{"formula": "Tl₄CdV₅O₁₅Cl", "sg": "P4", "xc": "r2SCAN meta-GGA", "remark": "signs depend on the cell's orientation", "piezoelectric stress coefficient e14 [C/m2]": -0.08, "piezoelectric stress coefficient e15 [C/m2]": -0.21, "piezoelectric stress coefficient e31 [C/m2]": -0.18, "piezoelectric stress coefficient e33 [C/m2]": -0.57}